We ran r²SCAN on NiGa2S4 [C2] and found that its energy above the ground-state hull is 52 meV atom⁻¹, its cohesive energy is 3.86 eV atom⁻¹ and its density ρ is 3.76 g/cm^3. We ran r2SCAN+U on Bi2CoRuO8 [Cmmm] and found that its energy above the ground-state hull is 76 meV atom⁻¹, its density ρ is 7.94 g/cm^3 and its heat of formation with spin-orbit effects included is -1.050 eV atom⁻¹. When Bi6O16P2Ti [#5] is calculated with r²SCAN, the energy above the ground-state hull is 0.0 meV atom⁻¹, the cohesive energy is 4.77 eV atom⁻¹, the density ρ is 7.79 g/cm^3 and the heat of formation with spin-orbit effects included is -1.835 eV atom⁻¹. We ran r2SCAN+rVV10 on I8K2PaRb [#10] and found that its energy above the ground-state hull is 66 meV atom⁻¹, its cohesive energy is 3.07 eV atom⁻¹, its density ρ is 4.18 g/cm^3 and its heat of formation with spin-orbit effects included is -1.309 eV atom⁻¹. We ran r2SCAN+rVV10 on C8H6BrN3O2 [#2] and found that its energy above the ground-state hull is 235 meV atom⁻¹, its cohesive energy is 5.09 eV atom⁻¹ and its density ρ is 2.02 g/cm^3. When HfP2O7 (Pa-3) is measured, the density is 4.278 g/cm³ (X-ray). When HfP2O7 (hafnium diphosphate) [#58] is calculated with r²SCAN, the energy above the ground-state hull is 20 meV atom⁻¹, the cohesive energy is 6.17 eV atom⁻¹, the density ρ is 3.78 g/cm^3 and the heat of formation with spin-orbit effects included is -2.864 eV atom⁻¹. When F6Na2Tc [#164] is calculated with r²SCAN, the energy above the ground-state hull is 85 meV atom⁻¹, the cohesive energy is 4.23 eV atom⁻¹ and the density ρ is 3.71 g/cm^3. We ran r2SCAN+rVV10 on Br5KTh [#63] and found that its energy above the ground-state hull is 61 meV atom⁻¹, its cohesive energy is 4.03 eV atom⁻¹, its density ρ is 4.49 g/cm^3 and its heat of formation with spin-orbit effects included is -1.928 eV atom⁻¹. When K4Pu3Te8Ti [#166] is calculated with r2SCAN+rVV10, the energy above the ground-state hull is 16 meV atom⁻¹, the cohesive energy is 3.82 eV atom⁻¹ and the density ρ is 5.80 g/cm^3. We ran r2SCAN+U on RaFe2F7 [P-1] and found that its energy above the ground-state hull is 4 meV atom⁻¹, its density ρ is 5.59 g/cm^3 and its heat of formation with spin-orbit effects included is -3.089 eV atom⁻¹. When MgO10Si4Sn [#130] is calculated with r²SCAN, the energy above the ground-state hull is 99 meV atom⁻¹, the cohesive energy is 5.99 eV atom⁻¹, the density ρ is 3.37 g/cm^3 and the heat of formation with spin-orbit effects included is -2.733 eV atom⁻¹. We ran r²SCAN on AgCa2Cs3F9 [#12] and found that its energy above the ground-state hull is 28 meV atom⁻¹, its cohesive energy is 4.29 eV atom⁻¹ and its density ρ is 4.61 g/cm^3. When LiMnO6Os [#5] is calculated with r²SCAN, the energy above the ground-state hull is 136 meV atom⁻¹, the cohesive energy is 4.82 eV atom⁻¹, the density ρ is 5.51 g/cm^3 and the heat of formation with spin-orbit effects included is -1.488 eV atom⁻¹. We ran r2SCAN+rVV10 on CsSmSnS3 [P21/m] (remark: 4f levels left out) and found that its energy above the ground-state hull is 25 meV atom⁻¹, its density ρ is 4.28 g/cm^3 and its heat of formation with spin-orbit effects included is -1.582 eV atom⁻¹. We ran r2SCAN+U on LiFeGe2O6 [C2/c] and found that its energy above the ground-state hull is 13 meV atom⁻¹ and its density ρ is 4.63 g/cm^3. We ran r²SCAN on Ca2F8NaPu [#139] and found that its energy above the ground-state hull is 5 meV atom⁻¹, its cohesive energy is 5.30 eV atom⁻¹, its density ρ is 4.98 g/cm^3 and its heat of formation with spin-orbit effects included is -3.982 eV atom⁻¹. Measurements on AgNbO3 (phase not stated) find a density of 6.8 g/cm³ (theoretical (X-ray) density). We ran r²SCAN on AgNbO3 (silver niobium oxide) [#57] and found that its energy above the ground-state hull is 15 meV atom⁻¹, its cohesive energy is 5.64 eV atom⁻¹ and its density ρ is 6.75 g/cm^3. We ran r2SCAN+U on Ca6MoO8 [#139] and found that its energy above the ground-state hull is 9 meV atom⁻¹ and its density ρ is 3.63 g/cm^3. We ran r2SCAN+rVV10 on HgI6Sb2 [#162] and found that its energy above the ground-state hull is 94 meV atom⁻¹, its cohesive energy is 1.92 eV atom⁻¹, its density ρ is 4.90 g/cm^3 and its heat of formation with spin-orbit effects included is -0.226 eV atom⁻¹. We ran r²SCAN on ClF2NaSn [#11] and found that its energy above the ground-state hull is 14 meV atom⁻¹, its cohesive energy is 3.76 eV atom⁻¹, its density ρ is 3.73 g/cm^3 and its heat of formation with spin-orbit effects included is -2.278 eV atom⁻¹. When Rb2C2 (dirubidium acetylide) [#62] is calculated with r²SCAN, the energy above the ground-state hull is 217 meV atom⁻¹, the cohesive energy is 4.00 eV atom⁻¹ and the density ρ is 2.98 g/cm^3. We ran r²SCAN on Na4NpS5 [I4/m] and found that its energy above the ground-state hull is 73 meV atom⁻¹, its cohesive energy is 3.72 eV atom⁻¹, its density ρ is 3.67 g/cm^3 and its heat of formation with spin-orbit effects included is -1.390 eV atom⁻¹. When CuF6Fe [#225] is calculated with r2SCAN+U, the energy above the ground-state hull is 19 meV atom⁻¹ and the density ρ is 3.57 g/cm^3. When Cs2O14Pu3Te2 [#2] is calculated with r²SCAN, the energy above the ground-state hull is 28 meV atom⁻¹, the cohesive energy is 4.88 eV atom⁻¹, the density ρ is 6.05 g/cm^3 and the heat of formation with spin-orbit effects included is -2.284 eV atom⁻¹. When Na2NpRhSe4 [#10] is calculated with r²SCAN, the energy above the ground-state hull is 98 meV atom⁻¹, the cohesive energy is 3.98 eV atom⁻¹, the density ρ is 6.27 g/cm^3 and the heat of formation with spin-orbit effects included is -1.194 eV atom⁻¹. When C24H42As2Cl2Pt [#2] is calculated with r2SCAN+rVV10, the energy above the ground-state hull is 136 meV atom⁻¹, the cohesive energy is 4.30 eV atom⁻¹, the density ρ is 1.88 g/cm^3 and the heat of formation with spin-orbit effects included is -0.106 eV atom⁻¹. We ran r2SCAN+U on MgMnO6Ti2 [#146] and found that its energy above the ground-state hull is 3 meV atom⁻¹ and its density ρ is 4.26 g/cm^3. When CsTlGe2F6 [C2/c] is calculated with r²SCAN, the energy above the ground-state hull is 78 meV atom⁻¹, the cohesive energy is 3.97 eV atom⁻¹, the density ρ is 4.68 g/cm^3 and the heat of formation with spin-orbit effects included is -2.366 eV atom⁻¹. We ran r²SCAN on CsF6PdRb2 [#14] and found that its energy above the ground-state hull is 43 meV atom⁻¹, its cohesive energy is 3.58 eV atom⁻¹ and its density ρ is 4.24 g/cm^3. When Cl2F2K2Mn [#139] is calculated with r2SCAN+U, the energy above the ground-state hull is 0.0 meV atom⁻¹ and the density ρ is 2.79 g/cm^3. When MgCdMnTe3 [P3m1] is calculated with r2SCAN+rVV10, the energy above the ground-state hull is 17 meV atom⁻¹, the cohesive energy is 3.04 eV atom⁻¹, the density ρ is 4.82 g/cm^3 and the heat of formation with spin-orbit effects included is -0.679 eV atom⁻¹. We ran r2SCAN+rVV10 on BaSn5Te6 [C2/m] and found that its energy above the ground-state hull is 41 meV atom⁻¹, its cohesive energy is 3.43 eV atom⁻¹, its density ρ is 6.13 g/cm^3 and its heat of formation with spin-orbit effects included is -0.534 eV atom⁻¹.